First-principles data

At the r2SCAN+rVV10 level, Ge₂Cl₃F (space group Cm, #8) shows a cell volume of 308.8 Å³ and a number of atoms in the cell of 12.
According to r2SCAN meta-GGA, TiVSi₄ (space group P2/c, #13) has a cell volume (Z = 2) of 158.6 Å³.
According to DFT (PBEsol), In₃GaAs₄ (space group P-4m2, #115) has a cell volume of 214.2 Å³ and a number of formula units Z of 1.
According to r2SCAN+D4, LiGeSeS (space group P2₁, #4) has a cell volume of 368.8 Å³, a number of formula units Z of 4 and a volume per atom of 23.05 Å³.
At the PBEsol+D3(BJ) level, GaAlSb₂ (space group P-4m2, #115) shows a cell volume of 113.9 Å³ and a number of formula units Z of 1.
At the r2SCAN meta-GGA level, ScAlAs₂S₈ (space group P-4, #81) shows a cell volume (12 atoms) of 308.4 Å³ and a volume per atom of 25.70 Å³.
According to r2SCAN+rVV10, AlN (space group F-43m, #216) has a cell volume (Z = 4) of 83.14 Å³.
According to r2SCAN+U, NiVO2 (space group R-3m) has a cell volume (hexagonal axes) of 116.2 Å³ and a number of atoms in the cell of 12.
At the HSE06 hybrid DFT level, Cs₂SrPb₂Se₄ (space group C2/m, #12) shows a cell volume of 675.9 Å³ and a number of atoms in the cell of 18.
At the DFT (PBEsol) level, ZnGa2Se2S2 (space group P-42m) shows a cell volume of 304.7 Å³, a number of atoms in the cell of 14 and a volume per atom of 21.76 Å³.
According to r2SCAN+rVV10, VZn5Pt3 (space group Imm2) has a cell volume of 252.6 Å³ and a number of atoms in the cell of 18.
According to r2SCAN meta-GGA, W₄Fe₅Ge (space group P4/mmm, #123) has a cell volume (10 atoms) of 133.5 Å³.